r2SCAN+rVV10 run on BiSbI6 [C2] finished: calculated smallest same-k valence-to-conduction gap with SOC = 1.50 eV
HSE06 run on InGaZnO4 (IGZO) [P2/m, No. 10], (Hf_In–Hf_In) defect complex, ordered alloy finished: magnetic moment (q = +2) = 0 μ_B
r2SCAN with spin–orbit coupling run on AsBi3S6 [Cmc2_1, No. 36], n-type carriers (remark: The undoped crystal's own electrons and holes change the coefficient by 10 μV/K or more up to 10¹⁸ per cm³ at 900 K, and the second set's often at heavier doping and lower temperature too. Those values hang on the gap, and on giving electrons and holes the same relaxation time. r2SCAN usually makes a gap too narrow. HSE06 gives these bands a gap of 1.38 eV) finished: thermoelectric power (TEP) at 900 K with doping of 1e+18 per cubic centimetre = -329 μV/K, thermoelectric power (TEP) at 900 K with doping of 1e+19 per cubic centimetre = -510 μV/K, thermoelectric power (TEP) at 900 K with doping of 1e+20 per cubic centimetre = -322 μV/K, thermoelectric power (TEP) at 900 K with doping of 1e+21 per cubic centimetre = -123 μV/K
HSE06 run on LuAlO3 (LuAP) [Imma, No. 74] finished: calculated direct band gap = 6.29 eV, calculated Eg^SOC = 6.28 eV
r2SCAN run on Mn5V4W [P4/mmm, No. 123] finished: abs(m_spin) on V (SOC) = 1.91 μ_B, abs(m_spin) on W (SOC) = 0.58 μ_B, total spin magnetic moment with spin-orbit coupling = 2.43 μB per formula unit
r2SCAN+rVV10 run on Ca2Bi2Se5 [P-3m1] (remark: without LO-TO splitting) finished: highest phonon wavenumber at q = 0 (without LO–TO splitting) = 258 1/cm
r2SCAN+U run on RaFeRuO6 [P312] finished: abs(m_spin) on Fe (SOC) = 2.57 μ_B, abs(m_spin) on Ru (SOC) = 1.46 μ_B
HSE06 run on beta-Ga2O3 [C2/m], Ca on Ga's site next to Li on Ga's site (remark: the host may rearrange around Ca_Ga–Li_Ga(+1); shallow levels aren't counted) finished: q_max (most positive stable charge) = 1 e
r2SCAN+rVV10 run on C20H20Cu5N6O14 [P-1] finished: 11 component of the elastic stiffness tensor in Voigt notation = 74.7 GPa, 12 component of the elastic stiffness tensor in Voigt notation = 11.7 GPa, 13 component of the elastic stiffness tensor in Voigt notation = 16.9 GPa, 22 component of the elastic stiffness tensor in Voigt notation = 29.5 GPa, 23 component of the elastic stiffness tensor in Voigt notation = 16.5 GPa, 33 component of the elastic stiffness tensor in Voigt notation = 28.2 GPa
r2SCAN run on ZrPd6Pt [P4/mmm] finished: shear modulus G = 64.0 GPa, Young's modulus = 173 GPa, Poisson's ratio = 0.35, density ρ = 12.4 g/cm3, modulus of hydrostatic compression = 193 GPa, universal anisotropy index (5G_V/GR + KV/KR − 6) = 1.1
r2SCAN+rVV10 run on CuPRbS4 [I4/mcm, No. 140] finished: 4p orbital population per Rb atom (occupied states) = 6.0, centroid of the occupied Rb 4p PDOS (E_VBM = 0) = -10.63 eV, 3d orbital population per Cu atom (occupied states) = 9.5, centroid of the occupied Cu 3d PDOS (E_VBM = 0) = -2.84 eV, 3p orbital population per P atom (occupied states) = 2.8, 3p orbital population per S atom (occupied states) = 4.7
PET-OMAD-S (machine-learned potential) run on CoN [F-43m], -4.5% uniaxial strain along [110], other dimensions held finished: frequency of the lowest Γ-point optical mode (negative values denote imaginary frequencies) = 663.7 1/cm
r2SCAN with HSE06 band edges run on SrZr4(PO4)6 [R-3], Al on Zr's site, site 6c at 0 0 0.15, in the growth that favours it most (remark: further charges may be stable) finished: charge-state 0 formation energy (EF at the VB maximum) = 1.68 eV, charge-state -1 formation energy (EF at the VB maximum) = 3.42 eV
r2SCAN run on GaGe3Pd4 [Cm, No. 8] finished: magnetization M = 0.0 Bohr magnetons per atom
HSE06 run on Al2CTi6 (111) surface [Fm-3m, No. 225], 4.7 Å thick layer finished: calculated energy gap = 0.0 eV
r2SCAN+U run on Cl6NaTiV [C2/c, No. 15] finished: shortest Ti–Cl bond length = 2.43 Å, shortest V–Cl bond length = 2.49 Å, shortest Na–Cl bond length = 2.80 Å
r2SCAN+rVV10 run on Ru (0001) on a W-terminated tungsten carbide-type WC (0001) substrate finished: work of separation = 5.85 J m-2, metal–substrate work of adhesion Wa (not exceeding 2σ_metal) = 5.85 J m-2, θc = 36 °, separation between the metal and substrate slabs = 2.26 Å
r2SCAN run on AlLuO6W [P312, No. 149] finished: ΔEf = -3.1 eV atom⁻¹
r2SCAN run on Hf2ZrPt4Sb4 [I-42m] finished: 11 component of the elastic stiffness tensor in Voigt notation = 185 GPa, 12 component of the elastic stiffness tensor in Voigt notation = 98.5 GPa, 13 component of the elastic stiffness tensor in Voigt notation = 96.5 GPa, 33 component of the elastic stiffness tensor in Voigt notation = 181 GPa, 44 component of the elastic stiffness tensor in Voigt notation = 59.7 GPa, 66 component of the elastic stiffness tensor in Voigt notation = 66.2 GPa
r2SCAN+rVV10 run on BBaSe3 [C2/m, No. 12] finished: perceptual lightness L* = 65, CIE a* = -4, color parameter b* = 35, C* = 35
HSE06 run on CuIrO6Te [P-31c, No. 163] finished: mh* in the heaviest direction = 3.0 m₀, valence-band density-of-states effective mass = 2.7 m₀, effective density of states for holes at T = 300 K = 1.1e+20 cm⁻³
LDA run on ordered AlP0.2Sb0.8 [R3m, No. 160], +1.5% biaxial strain parallel to (0001), zero out-of-plane strain (remark: doubtful: the gap is so narrow that the bands may be inverted) finished: average electron effective mass = 0.11 m₀
HSE12 run on Ca2CoNi3 [C2/m], +3.6% uniaxial strain along [010], other dimensions held finished: magnetization M = 0.1 Bohr magnetons per atom
CHGNet 0.3.0 (machine-learned potential) run on stannite copper zinc germanium sulfide, (001) biaxial strain, ε = -0.5% finished: cell volume per atom = 19 Å³/atom